Task: estimate the DFT (PBEsol) result for SiTi (space group Fm$\bar{3}$m).
Answer: unit cell volume (Z = 4) 128.3 Å³ and volume per atom 16.04 Å³